formula & functional & heat capacity at constant pressure at 300 K by r2SCAN [J/(mol K)] & expt. \\
\hline
β-B₂O₃ & r2SCAN, quasi-harmonic to first order, at constant pressure, with the electrons' part, if any & 56.5 & B2O3 (phase not stated): heat capacity 62.59 J/(mol K) (298 K) \\